{"formula": "MgZrN2", "sg": "R-3m, no. 166", "xc": "r2SCAN+rVV10", "unit cell volume (hexagonal axes, Z = 3) [Å³]": 136.8}
{"formula": "Cr2SiB2", "sg": "P6_3/mmc, no. 194", "xc": "r2SCAN meta-GGA", "unit cell volume [Å³]": 96.80, "number of atoms in the cell": 10}
{"formula": "Nb3Ga2C", "sg": "P4132", "xc": "DFT (PBEsol)", "unit cell volume [Å³]": 344.7, "number of formula units Z": 4}
{"formula": "gray arsenic", "sg": "R-3m, no. 166", "xc": "PET-OMat-S (machine-learned potential)", "unit cell volume (hexagonal axes, 6 atoms) [Å³]": 135.4}
{"formula": "AgSnBi", "sg": "Fddd", "xc": "DFT (PBEsol)", "unit cell volume (48 atoms) [Å³]": 1173}
{"formula": "ZnIn2SiO6", "sg": "R-3", "xc": "r2SCAN meta-GGA", "unit cell volume (hexagonal axes) [Å³]": 310.9, "number of atoms in the cell": 30, "volume per atom [Å³]": 10.36}
{"formula": "Ga3B2As5", "sg": "Imm2, no. 44", "xc": "r2SCAN meta-GGA", "unit cell volume [Å³]": 375.6, "number of atoms in the cell": 20, "volume per atom [Å³]": 18.78}
{"formula": "TlNb13O33", "sg": "Pmmm, no. 47", "xc": "r2SCAN meta-GGA", "unit cell volume (Z = 1) [Å³]": 719.1, "volume per atom [Å³]": 15.30}
{"formula": "Ga4S3Te3", "sg": "Cm, no. 8", "xc": "PBE+D3(BJ)", "unit cell volume (20 atoms) [Å³]": 488.1, "volume per atom [Å³]": 24.41}
{"formula": "Na2Te4O11", "sg": "Imm2, no. 44", "xc": "r2SCAN meta-GGA", "unit cell volume [Å³]": 546.7, "number of atoms in the cell": 34}
{"formula": "CsNaF2", "sg": "P4/mmm, no. 123", "xc": "DFT-LDA", "unit cell volume [Å³]": 81.28, "number of formula units Z": 1, "volume per atom [Å³]": 20.32}
{"formula": "Na2ThPuN4", "sg": "P2/m, no. 10", "xc": "r2SCAN meta-GGA", "unit cell volume [Å³]": 124.5, "number of formula units Z": 1}
{"formula": "trimagnesium diarsenide (Mg3As2)", "sg": "I-42d, no. 122", "xc": "r2SCAN+rVV10", "unit cell volume [Å³]": 472.4, "number of atoms in the cell": 20}
{"formula": "Cu3Al", "sg": "P6_3/mmc, no. 194", "xc": "SevenNet-0 (machine-learned potential)", "unit cell volume (Z = 2) [Å³]": 99.46}
{"formula": "SrCaCu2Al6", "sg": "Amm2", "xc": "r2SCAN meta-GGA", "unit cell volume [Å³]": 391.6, "number of formula units Z": 2}
{"formula": "InAl2GaP2Sb2", "sg": "P1", "xc": "DFT (PBEsol)", "unit cell volume [Å³]": 203.8, "number of formula units Z": 1}
{"formula": "downeyite (selenium(IV) oxide)", "xc": "HSE06 hybrid DFT", "unit cell volume (24 atoms) [Å³]": 375.1}
{"formula": "HfV2O5", "sg": "P2_1/c, no. 14", "xc": "r2SCAN+U+rVV10", "unit cell volume (64 atoms) [Å³]": 679.0, "volume per atom [Å³]": 10.61}
{"formula": "Sc7In", "sg": "Fm-3m", "xc": "PET-OMAD-S (machine-learned potential)", "unit cell volume (Z = 4) [Å³]": 736.6}
{"formula": "Fr2NaRhF6", "sg": "Fm-3m", "xc": "r2SCAN meta-GGA", "unit cell volume (Z = 4) [Å³]": 698.0}
{"formula": "Ba10CaY4Cu15O35", "sg": "P-1, no. 2", "xc": "r2SCAN meta-GGA", "unit cell volume [Å³]": 858.0, "number of atoms in the cell": 65}
{"formula": "Li2Mg2Ni2IrO8", "sg": "Cmm2", "xc": "r2SCAN+U", "unit cell volume [Å³]": 289.8, "number of atoms in the cell": 30}
{"formula": "MgAs2O5", "sg": "P2_1/c, no. 14", "xc": "r2SCAN meta-GGA", "unit cell volume [Å³]": 459.2, "number of formula units Z": 4}
{"formula": "lead hafnium oxide (PbHfO3)", "sg": "Ima2, no. 46", "xc": "r2SCAN meta-GGA", "unit cell volume (60 atoms) [Å³]": 844.2}
{"formula": "Fe2PtAu", "sg": "P4/mmm, no. 123", "xc": "SevenNet-l3i5 (machine-learned potential)", "unit cell volume [Å³]": 60.41, "number of atoms in the cell": 4}
{"formula": "Ca5La2N10", "sg": "C2/m, no. 12", "xc": "r2SCAN meta-GGA", "unit cell volume (Z = 2) [Å³]": 502.2}
{"formula": "Cs2MoOF5", "sg": "I4mm", "xc": "HSE06 hybrid DFT", "unit cell volume (Z = 2) [Å³]": 401.5}
{"formula": "orthorhombic lithium manganese dioxide", "xc": "r2SCAN+U", "unit cell volume (8 atoms) [Å³]": 73.68, "volume per atom [Å³]": 9.210}
{"formula": "CaMgGe2O6", "sg": "C2/c, no. 15", "xc": "r2SCAN meta-GGA", "unit cell volume (Z = 4) [Å³]": 474.8}
{"formula": "K2ThPbSeS3", "sg": "Pm", "xc": "r2SCAN meta-GGA", "unit cell volume (8 atoms) [Å³]": 236.0, "volume per atom [Å³]": 29.50}
{"formula": "Pt", "sg": "R-3m", "xc": "r2SCAN meta-GGA", "unit cell volume (hexagonal axes) [Å³]": 138.2, "number of atoms in the cell": 9}
{"formula": "KNaS", "sg": "P4/nmm, no. 129", "xc": "PET-OMat-S+D3(BJ) (machine-learned potential)", "unit cell volume (Z = 2) [Å³]": 163.1, "volume per atom [Å³]": 27.18}